{"formula": "Cd₄GeO₈Sn", "sg": "C2/m", "case": "(010) biaxial strain, ε_∥ = +1.5%, ε_⊥ = 0", "xc": "GGA-PBEsol", "E_strained − E_unstrained [meV per atom]": 5.730, "half-trace of the in-plane stress tensor (compression negative) [GPa]": 4.465}
{"formula": "lanthanum zirconate", "sg": "Fd-3m", "xc": "HSE06+BSE", "remark": "doubtful", "binding energy of the first direct exciton [eV]": 0.579, "n(589 nm) with excitonic effects": 2.086}
{"formula": "amorphous Tm0.9Ti0.1O1.55 on 4H-SiC", "xc": "r2SCAN with hybrid band edges", "remark": "a learned potential made the glass; 4f levels left out", "hole injection barrier [eV]": 2.33}
{"formula": "C₈H₁₄CuO₁₂", "sg": "P2₁", "xc": "r2SCAN+rVV10 shifted to the HSE06 gap", "energy at which direct absorption first reaches 1 per micrometre [eV]": 5.17, "calculated absorption onset relative to the band gap [eV]": 0.58, "energy at which direct absorption first reaches 10 per micrometre [eV]": 6.00, "α_dir(589 nm) [per μm]": 0.00, "ideal solar cell efficiency η (thickness L = 0.5 μm, direct absorption) [%]": 0.0}